Simulation summary

r2SCAN+rVV10, harmonic, at constant volume gives rhombohedral B6HfTi2 [R-3m] (element: Hf) a r²SCAN-calculated harmonic lattice heat capacity Cv at 298 K of 135.0 J/(mol K).